Calculations on Li3VF6 (C2/c) with r²SCAN+U yield a calculated direct band gap of 1.83 eV.
With DFT-r2SCAN, we obtain for MgGeB₂O₆ (C2/c) (at 600 K) a frequency at which the normalised accumulated lattice thermal conductivity for 100 nm crystallites reaches 50% of 116 cm⁻¹ and a frequency at which the normalised accumulated lattice thermal conductivity for 100 nm crystallites reaches 90% of 450 cm⁻¹.
With DFT-r2SCAN, we obtain for Ti₂TaO₂N (P-6m2) an E_form of -2.3 eV/atom.
With r²SCAN+rVV10, we obtain for amorphous Al64Zr30Hf6 oxide (remark: a learned potential made the glass) a density of 4.421 g/cc, a Young's modulus of elasticity of 140.740 GPa, an average cation CN of 5.281, an average distance between bonded atoms of 1.950 Å and an E_form of -3.379 eV/atom.
With PET-OMAD-S (machine-learned potential), we obtain for the (010) face of K₂CdSbH (P2₁/m) (7.2 Å film) a surface formation energy of 0.3 J/m^2.
Calculations on Nb3CrB7 (Cmcm) with DFT-r2SCAN yield a d(log moment)/d(log volume) of 2.92 and a bulk modulus B of 283 GPa.
With r²SCAN+rVV10, we obtain for the hexagonal manganese bismuth (10-10)/orthorhombic nickel monosilicide (001) interface a separation work of 1.55 J/m^2, a shortest nearest-neighbor distance across the interface of 2.52 Å and a Φ(MnBi) − Φ(NiSi) of -0.197 eV.
Calculations on Sr₂Zn₃Al (Cm) with DFT-r2SCAN yield a C44 of 25.6 GPa, a C55 of 19.2 GPa, a C66 of 26.9 GPa, a C15 of -1.6 GPa, a C25 of 10.6 GPa and a C35 of -8.4 GPa.